Simulation summary

r²SCAN run on CeFe2Al10 (Cmcm) finished: Ce 5d electron count per atom (filled states) = 2.7, normalized first moment of the occupied Ce 5d projected density of states about E_F = -2.90 eV, Ce 4f electron count per atom (filled states) = 1.1, normalized first moment of the occupied Ce 4f projected density of states about E_F = -0.62 eV, Fe 3d electron count per atom (filled states) = 7.1, normalized first moment of the occupied Fe 3d projected density of states about E_F = -1.85 eV